crystal; symmetry; method; result
orthorhombic CsCuZrS3; Cmcm; BEEF-vdW; conventional cell volume (24 atoms) 595.2 Å³
orthorhombic WIrCo2; Amm2; DFT-r2SCAN; "unit cell volume 203.7 Å³; number of formula units Z 4; volume per atom 12.73 Å³"
monoclinic SnGeSb4Se8; P2/m; DFT-r2SCAN; "unit cell volume 368.1 Å³; number of formula units Z 1"
C6H12P2O8; P-1; r²SCAN+D3(BJ); unit cell volume (Z = 1) 288.8 Å³